Simulation summary

When tetragonal Ti₅Si₃ [I4/mcm] is calculated with r²SCAN, the net magnetic moment is 0.00 μB per formula unit.
We ran r2SCAN+rVV10 on rhombohedral Li₂Ca₃ [R3̄m] and found that its net magnetic moment is 0.00 μB per formula unit.